Simulation summary

Within r²SCAN+SOC, a neutral Au vacancy (site 1 of 7) in Au14CuGe (Amm2) (32-atom cell) is found to have a density of states within about 0.4 eV of the Fermi energy of 0.330 states/eV per atom. The P_S defect (site 2 of 4) in a sheet of TaMo3S4Se4 (on 1 of 12 sublattice sites) was studied in GFN1-xTB (tight binding), where its density of states within about 0.4 eV of the Fermi energy equals 0.514 states/eV per atom. Within LDA+SOC, RuCu2 (Cmcm) is found to have a density of states within about 0.4 eV of the Fermi energy of 0.978 states/eV per atom. Within r²SCAN+D3(BJ)-ATM+SOC, the neutral Vac_Nb defect (3-fold site) in Nb2VWC3 (R3m) (28-site supercell) is found to have a density of states within about 0.4 eV of the Fermi energy of 0.486 states/eV per atom. The Ga_Zn defect (next to 4 Hf, 4 Y and 3 Zn) in Y2Hf3Zn2 (R3m) (on 1 of 8 sublattice sites) was studied in HISS, where its density of states within about 0.4 eV of the Fermi energy equals 0.526 states/eV per atom. Within DFT (r2SCAN), the Fe_V defect in V2GaC MAX phase (on 1 of 16 sublattice sites) is found to have a density of states within about 0.4 eV of the Fermi energy of 0.556 states/eV per atom, a spin polarisation in the vicinity of the Fermi level of -2.65 % and a max. atomic spin moment ms of 2.479 μB. The Ag_Au defect (3-fold site) in Y3Au4Si4 (Immm) (12.5% Ag doping) was studied in r²SCAN+SOC, where its density of states within about 0.4 eV of the Fermi energy equals 0.344 states/eV per atom. CrPt3 (I4/mmm) (magnetic ordering: ferromagnetic) was studied in DFT (PBEsol), where its density of states within about 0.4 eV of the Fermi energy equals 1.142 states/eV per atom, its spin polarisation in the vicinity of the Fermi level equals 48.83 % and its max. atomic spin moment ms equals 2.424 μB. When CrPt3 (Pm-3m) is measured, the ordered moment is 2.22 μB (for Cr, 300 K, ordered alloy). Within DFT (r2SCAN), the Li_W defect in tungsten (on 1 of 32 sublattice sites) is found to have a density of states within about 0.4 eV of the Fermi energy of 0.399 states/eV per atom. Zr6Al2GaC3 (C2/m) was studied in hybrid DFT (HSE06), where its density of states within about 0.4 eV of the Fermi energy equals 0.277 states/eV per atom, its highest Γ-point phonon frequency of the simulation cell equals 603.6 cm-1 and its enthalpy of mixing ΔH_mix from the R-3m end members Zr2GaC and Zr2AlC equals 2.934 meV per atom. Within BEEF-vdW, Ca4Mg3 (R-3) is found to have a density of states within about 0.4 eV of the Fermi energy of 0.904 states/eV per atom. YRuP (P-62m) was studied in DFT (PBEsol), where its density of states within about 0.4 eV of the Fermi energy equals 0.340 states/eV per atom. Within hybrid DFT (HSE06), W substituting for Ta in MgTaRh2 (P4/mmm) (1 in 8) is found to have a density of states within about 0.4 eV of the Fermi energy of 0.381 states/eV per atom. Within DFT (PBEsol), Hg2CuTi-type Mn2CoGe (remark: doubtful) is found to have a density of states within about 0.4 eV of the Fermi energy of 0.778 states/eV per atom, a spin polarisation in the vicinity of the Fermi level of 65.20 % and a max. atomic spin moment ms of 2.640 μB. Fe3Ga2 (R-3m) was studied in TM, where its density of states within about 0.4 eV of the Fermi energy equals 0.630 states/eV per atom, its spin polarisation in the vicinity of the Fermi level equals -31.19 % and its max. atomic spin moment ms equals 2.306 μB. The neutral V_F defect in Rb2CrF6 (Fm-3m) (36-site supercell) was studied in DFT (PBEsol), where its density of states within about 0.4 eV of the Fermi energy equals 0.472 states/eV per atom, its spin polarisation in the vicinity of the Fermi level equals 100 %, its net spin magnetic moment per cell equals 9 μB and its max. atomic spin moment ms equals 2.005 μB.